## monoclinic IrSb₂ in P2₁/c, #14
DFT (r2SCAN) results
Fröhlich binding energy for holes: 4 meV
Fröhlich polaron binding energy E_p (electron): 7 meV